Calculated properties

Task: estimate the r²SCAN with HSE06 band edges result for ZrCr2 on N-terminated diamond(111) (remark: this method failed its lab check).
Answer: electron barrier 3.54 eV and hole barrier 1.76 eV

Q: What does r²SCAN+rVV10 with HSE06 band edges give for P6/mmm SrPd5(10-10) on Fm-3m CaO(100) (remark: this method failed a lab check: a barrier's change between two metals on one substrate)?
A: The electron barrier is 3.32 eV and the hole barrier is 2.00 eV.

Q: What does r²SCAN+rVV10 with HSE06 band edges give for P21/m Nb2Se3(10-1) on Pbca HfO2(010), fit 2 (remark: this method failed a lab check: a barrier's change between two metals on one substrate)?
A: The electron barrier is 2.29 eV and the hole barrier is 3.71 eV.

Task: estimate the r²SCAN+rVV10 with HSE06 band edges result for the Ru5Si3(010)/ZnGa2S4(100) interface (remark: this method failed a lab check: a barrier's change between two metals on one substrate).
Answer: electron barrier 1.89 eV and hole barrier 1.68 eV

Q: What does r²SCAN give for Al impurity on a mixed (Ge,Si) site at the interface between NiSi0.5Ge0.5(10-1) and Si0.5Ge0.5(111) (1.88×10¹⁴ cm⁻²) (remark: a nearly equal site gives another shift; an idealized interface; this method failed its lab check)?
A: The electron barrier is 0.38 eV and the hole barrier is 0.22 eV.

Q: What does r²SCAN+rVV10 with HSE06 band edges give for the FeCo(110)/B(11-20) interface (remark: this method failed a lab check: a barrier's change between two metals on one substrate)?
A: The electron barrier is 2.12 eV and the hole barrier is -0.0647 eV.

Task: estimate the r²SCAN+rVV10 with HSE06 band edges result for the Ru7B3(10-10)/Ba4As2O(001) interface (remark: this method failed a lab check: a barrier's change between two metals on one substrate).
Answer: electron barrier 0.0809 eV and hole barrier 1.05 eV

Task: estimate the r²SCAN with HSE06 band edges result for LaIr5 on ZnTe(110) (remark: this method failed its lab check).
Answer: electron barrier 0.88 eV and hole barrier 1.08 eV

Q: What does r²SCAN with HSE06 band edges give for ZrSi on ZnSe(110) (remark: this method failed a lab check: a barrier's change between two contacts on one III–V crystal; this method failed a lab check: a barrier's change between two nitrides or other such compounds on Si or Ge)?
A: The electron barrier is 0.54 eV and the hole barrier is 1.75 eV.

Q: What does r²SCAN+rVV10 with HSE06 band edges give for the Os(0001)/α-silicon nitride-structured Si3N4(0001) interface?
A: The electron barrier is 3.54 eV.

Q: What does r²SCAN+rVV10 with HSE06 band edges give for the FePt(101)/ZnSiO3(100) interface (remark: this method failed a lab check: a barrier's change between two metals on one substrate)?
A: The electron barrier is 1.91 eV and the hole barrier is 3.64 eV.

Task: estimate the r²SCAN with HSE06 band edges result for YSi on GaN(10-10) (remark: this method failed its lab check).
Answer: electron barrier 1.04 eV and hole barrier 2.11 eV